Calculated properties

Sr4Ag3AuBi4 (space group P-43m) / BLYP / formation energy referenced to the F-43m phases of SrAuBi and SrAgBi 0.848 meV atom⁻¹